Computed values

| Formula | Method | Remark | Result |
|---|---|---|---|
| AuZn(110)/YPt2(110) junction | r²SCAN+rVV10 | - | work of interfacial separation 2.88 J/m2; shortest distance across the interface 2.46 Å; Φ(AuZn) − Φ(YPt2) 0.57 eV |
| A15 W(110)/ZrS3(001) junction | r²SCAN+rVV10 | this method failed a lab check: work of separation | work of interfacial separation 3.49 J/m2 |